First-principles data

tetragonal CaH₂B₂O₅ (I4̄2m) by r2SCAN => total magnetic moment per formula unit 0.00 μB